Computed values

* Y₂MgRu intermetallic in Pnma: DFT-r2SCAN hyperbolic spectral bandwidth Δ(ħω) 0.00 eV, ⟨ε2^inter⟩ (800–2500 nm) 38
* La₂YAg₃ intermetallic in P4/mmm: DFT-r2SCAN hyperbolic spectral bandwidth Δ(ħω) 0.00 eV, ⟨ε2^inter⟩ (800–2500 nm) 27